First-principles data

NiTi3 (Pm-3n) was studied in OFR2, where its conventional cell volume equals 117.2 Å³ and its number of atoms in the cell equals 8.
Within hybrid DFT (HSE06), Al2PSb (I-42d) is found to have a conventional cell volume of 392.0 Å³ and a number of formula units Z of 4.